Simulation summary

formula, symmetry, case, theory, remark, result
Ru2TiSr6O12, "C2/m, monoclinic", -, r2SCAN, -, C11 244 GPa; C12 112 GPa; C13 79.0 GPa; C22 244 GPa; C23 79.1 GPa; C33 254 GPa
Rh6La2B, "Fm-3m, cubic", -, r2SCAN, "metallic, and in good metals electrons carry most of the heat", B/G 2.70; vl 4.86 km s⁻¹; transverse wave speed cT 2.42 km s⁻¹; mean sound velocity vm 2.72 km s⁻¹; ΘD 320 K; minimum lattice thermal conductivity 0.84 W/(m·K)
InPd7, "I4/mmm, tetragonal", "(1 0 0) surface, 9.8 Å thick film", PBEsol, -, work function Φ 5.0 eV
Fr2TlInF6, Fm-3m, -, r2SCAN shifted to the HSE06 gap, -, zero-frequency electronic refractive index 1.65; ε_inf 2.71; refractive index at 589 nm 1.67; Abbe number 42; direct absorption onset at α = 1 μm⁻¹ 5.93 eV; theoretical absorption threshold measured from the band-gap energy 0.51 eV